Computed values

## Ga3PAsSb in Imm2
PET-OMat-S+D3(BJ) (machine-learned potential) results
volume of the unit cell (Z = 2): 286.0 Å³
volume per atom: 23.84 Å³

## CaAgN in Fddd
r2SCAN+rVV10 results
volume of the unit cell: 780.5 Å³
number of formula units Z: 16

## SrZnCl4 in I4_1/a
r2SCAN+rVV10 results
volume of the unit cell: 597.1 Å³
number of formula units Z: 4
volume per atom: 24.88 Å³

## LiTaTeO6 in P4_2nm
r2SCAN results
volume of the unit cell (Z = 2): 200.9 Å³

## silicon(IV) oxide (SiO2) in P3_121
r2SCAN results
volume of the unit cell: 113.5 Å³
number of atoms in the cell: 9

## NdP3O9·3H2O in P-6
r2SCAN+rVV10 results
volume of the unit cell: 228.1 Å³
number of formula units Z: 1

## Fe4OF7 in P21
r2SCAN+U results
volume of the unit cell: 286.6 Å³
number of formula units Z: 2

## LiAgB2S4 in I-4
r2SCAN results
volume of the unit cell: 248.3 Å³
number of formula units Z: 2